Calculations on zinc-blende beryllium polonide with Boltzmann equation in r²SCAN yield a proportion of κL due to wave-like phonon tunnelling at 300 K (Boltzmann equation, r2SCAN) of 0.00 %, a max/min LTC anisotropy at 300 K (DFT-r2SCAN + BTE) of 1.00, a 300 K lattice thermal conductivity (LTC) in the lowest-κ direction from r2SCAN Boltzmann transport calculations of 48.78 W m-1 K-1, an average phonon linewidth-to-frequency ratio at 300 K from the Boltzmann transport equation with r2SCAN of 0.60 % and an avg. lattice thermal conductivity (LTC) at 300 K with the r2SCAN meta-GGA of 48.8 W m-1 K-1.